[r2SCAN] orthorhombic IrRhV (space group Cmcm, No. 63): wavelength of the reflectance dip = 720 nm, reflectivity at the bottom of the spectral dip = 66 %
[r2SCAN] cubic AuW₃ (space group Pm3̄n, No. 223), under uniaxial strain of +1.6% in the [111] direction: computed E_gap = 0.00 eV
[r²SCAN+SOC] orthorhombic PtCa₂O₄ (space group Cmmm, No. 65): conductivity-to-relaxation-time ratio (undoped, a direction, 900 K) = 0.00021 ×10¹⁸ per Ω m s, undoped conductivity σ along lattice vector b divided by scattering time τ at 900 K = 0.00022 ×10¹⁸ per Ω m s, intrinsic c-axis conductivity per unit relaxation time (σc/τ) at T = 900 K = 0.00047 ×10¹⁸ per Ω m s
[phonons alone in r²SCAN, at 300 K] orthorhombic Hf₃GeN (space group Cmcm, No. 63): r2SCAN electron mean free path at 300 K = 5.6 nm
[HSE06] Al5As3S3 (space group Pmm2): net spin moment = 0.00 μB/atom
[r2SCAN] tetragonal Y₅GeS₄ (space group I4/m, No. 87): reflectivity for light of wavelength 450 nm = 25 %, reflectivity for light of wavelength 550 nm = 24 %, reflectivity for light of wavelength 633 nm = 16 %, reflectivity for light of wavelength 650 nm = 15 %
[TASK] SrMg2Sb2 (space group P-3m1): computed Eg^dir − Eg (TASK) = 0.97 eV
[PBEsol+D3] tetragonal CaSr₂SbCl₃ (space group P4/mmm, No. 123): electron band mass = 0.40 m0
[r²SCAN+rVV10 with HSE06 band edges] F-43m CdTe(111)B on P63/mmc MoTe2(0001): VBO (CdTe − MoTe₂) = 0.324 eV, CBO (CdTe − MoTe₂) = 0.407 eV; vs measured: the interface of MoTe2 with CdTe: valence band offset 0.03 eV (MoTe2's edge is the higher, CdTe(111) film on MoTe2(0001), photoemission)
[HSE06+SOC] Ge5Se4S (space group C2/m), electrons: max. power factor/τ (Seebeck magnitude ≥ 100 μV/K, T = 300 K) = 10 ×10¹⁰ W/(m K² s), max. power factor/τ (Seebeck magnitude ≥ 100 μV/K, T = 600 K) = 42 ×10¹⁰ W/(m K² s)
[r2SCAN] rhombohedral Zn₁₅Ag₂Sr₂ (space group R3̄m, No. 166) (remark: metallic, and in good metals electrons carry most of the heat): ratio of bulk modulus to shear modulus = 1.87, vl = 4.21 km s⁻¹, transverse acoustic velocity = 2.35 km s⁻¹, Debye-averaged speed of sound = 2.62 km s⁻¹, Debye temperature (ΘD) = 304 K, minimum lattice thermal conductivity κ_min = 0.75 W/m·K
[HSE06] rhombohedral TeSe₂ (space group R3̄m, No. 166), (0001)-oriented surface, Se termination above Te, from the bulk band edges: VBM depth below vacuum = 5.68 eV
[HSE06] stibnite-type bismuth trisulfide, carriers: electrons: minimum vertical separation between the two lowest conduction bands near the CBM (HSE06) = 0.23 eV, minimum vertical separation between the two lowest conduction bands near the CBM (HSE06, up to 5 eV) = 0.23 eV, in-plane averaged me* (HSE06) = 0.73 m0
[r2SCAN] tetragonal RuCoYB₂ (space group I4̄m2, No. 119): wavelength of the reflectance dip = 400 nm, reflectivity at the bottom of the spectral dip = 35 %
[r²SCAN+SOC] monoclinic CdCu₂SiTeSe₃ (space group Cm, No. 8) (remark: The undoped crystal's own electrons and holes change the coefficient by 10 μV/K or more up to 10¹⁸ per cm³ at 600 K and up to 10¹⁹ at 900 K, and the second set's often at heavier doping and lower temperature too. Those values, of which some even have their sign reversed, hang on the gap, and on giving electrons and holes the same relaxation time. r2SCAN usually makes a gap too narrow. HSE06 gives these bands a gap of 1.28 eV): thermoelectric power of the undoped crystal along its lowest-resistivity direction at 600 K = -310 μV K⁻¹, thermoelectric power of the undoped crystal along its lowest-resistivity direction at 900 K = -217 μV K⁻¹, thermoelectric power of the undoped crystal along its second-best conducting axis at 600 K = -403 μV K⁻¹, thermoelectric power of the undoped crystal along its second-best conducting axis at 900 K = -281 μV K⁻¹, intrinsic Seebeck coefficient along the least conductive principal axis at 600 K = -454 μV K⁻¹, intrinsic Seebeck coefficient along the least conductive principal axis at 900 K = -297 μV K⁻¹
[r²SCAN+SOC] trigonal Zr₂HfSe₆ (space group P3̄m1, No. 164) (remark: The undoped crystal's own electrons and holes change the coefficient by 10 μV/K or more up to 10¹⁸ per cm³ at 600 K and up to 10¹⁹ at 900 K, and the second set's often at heavier doping and lower temperature too. Those values hang on the gap, and on giving electrons and holes the same relaxation time. r2SCAN usually makes a gap too narrow. HSE06 gives these bands a gap of 0.82 eV): undoped conductivity σ divided by scattering time τ at 300 K = 0.00021 ×10¹⁸ per Ω m s, undoped conductivity σ divided by scattering time τ at 600 K = 0.080 ×10¹⁸ per Ω m s, undoped conductivity σ divided by scattering time τ at 900 K = 0.75 ×10¹⁸ per Ω m s